| Formula | Symmetry | Theory | Result |
|---|---|---|---|
| K5AuCl4 | C2/m | r2SCAN+rVV10 | unit cell volume (20 atoms) 626.2 Å³ |
| K3Au3Bi2 | Cmce | r2SCAN+rVV10 | cell volume 1071 Å³; number of formula units Z 4 |
| monoclinic La2O10Ti3Tl2 | C2/m, no. 12 | DFT (r2SCAN) | cell volume (34 atoms) 472.6 Å³ |
| monoclinic Al4CaO8Sr | Pm, no. 6 | SevenNet-0 (machine-learned potential) | volume of the conventional unit cell (14 atoms) 155.2 Å³; volume per atom 11.09 Å³ |
| tetragonal OPaS | P4/nmm, no. 129 | DFT (r2SCAN) | volume of the unit cell (Z = 2) 99.06 Å³; volume per atom 16.51 Å³ |
| rhombohedral Al7Nb2Ta4 | R3m, no. 160 | DFT-PBEsol | unit cell volume (hexagonal axes, 39 atoms) 624.0 Å³; volume per atom 16.00 Å³ |
| orthorhombic Al3As2GaSb2 | Pmm2, no. 25 | WC | conventional cell volume 206.8 Å³; number of formula units Z 1; volume per atom 25.85 Å³ |
| orthorhombic MoW | Imma, no. 74 | DFT-PBE | volume of the unit cell 127.9 Å³; number of formula units Z 4 |
| tetragonal As3Ca2Pt7Sc | I-4m2, no. 119 | r2SCAN+rVV10 | cell volume (Z = 2) 469.6 Å³ |
| tetragonal Sr-122 (SrFe2As2) | I4/mmm, no. 139 | MACE-MPA-0 (machine-learned potential) | cell volume 180.2 Å³; number of formula units Z 2 |
| orthorhombic In3N2Sb | Imm2, no. 44 | DFT-PBEsol | unit cell volume (12 atoms) 240.4 Å³; volume per atom 20.03 Å³ |
| tetragonal IrLaP | I41md, no. 109 | DFT (r2SCAN) | cell volume V 247.7 Å³; number of atoms in the cell 12; volume per atom 20.64 Å³ |
| monoclinic MgSi | P21/m, no. 11 | r2SCAN+D3(BJ) | cell volume V 74.56 Å³; number of atoms in the cell 4 |
| orthorhombic CaPdSr3 | Fmm2, no. 42 | DFT-PBEsol | unit cell volume (Z = 4) 828.1 Å³; volume per atom 41.41 Å³ |
| monoclinic Cd2MgTe4Zn | Cm, no. 8 | PET-OMAD-S (machine-learned potential) | conventional cell volume 518.4 Å³; number of atoms in the cell 16 |
| orthorhombic GeLa2Rh | Amm2, no. 38 | DFT (r2SCAN) | unit cell volume (8 atoms) 203.4 Å³ |
| cubic C3Si5 | P-43m, no. 215 | DFT-PBEsol | unit cell volume 99.85 Å³; number of formula units Z 1 |
| tetragonal AlSc2Ti | P4/mmm, no. 123 | DFT (r2SCAN) | cell volume (4 atoms) 81.04 Å³; volume per atom 20.26 Å³ |
| trigonal MoN2Nb | P3m1, no. 156 | PET-OMat-S (machine-learned potential) | cell volume (12 atoms) 126.9 Å³ |
| orthorhombic Hf2KO6Sc | Pmm2, no. 25 | MACE-MPA-0 (machine-learned potential) | unit cell volume 140.8 Å³; number of atoms in the cell 10 |
| orthorhombic Na4Se4Ti | Pnma, no. 62 | r2SCAN+rVV10 | unit cell volume 909.0 Å³; number of atoms in the cell 36 |
| monoclinic BiCuO2 | C2/m, no. 12 | hybrid DFT (HSE06) | unit-cell volume 282.6 Å³; number of atoms in the cell 16 |
| orthorhombic Al3FeZr2 | Pmna, no. 53 | DFT (r2SCAN) | unit-cell volume 203.4 Å³; number of atoms in the cell 12 |
| monoclinic B10Ni19Y3 | C2/m, no. 12 | revTPSS | cell volume V 641.3 Å³; number of formula units Z 2 |